Simulation summary

compound & theory & remark & effective work function (EWF) [eV] \\
\hline
Al2O3 with a crystalline MoTiC2 metal gate & DFT-r2SCAN & a learned potential made the glass; this method failed its lab check & 4.246 \\
Al2O3 with a crystalline NbW metal gate, with 7 O/nm² at the interface & DFT-r2SCAN & a learned potential made the glass; this method failed its lab check & 4.559 \\
HfO2 with a Bi3Tl metal gate & DFT-r2SCAN & a learned potential made the glass; this method failed a lab check: effective work function on HfO₂ & 4.198 \\
ZrO2 with a crystalline Ti3HfC4 metal gate, with 4.5 O/nm² at the interface & DFT-r2SCAN & a learned potential made the glass; this method failed its lab check & 3.436 \\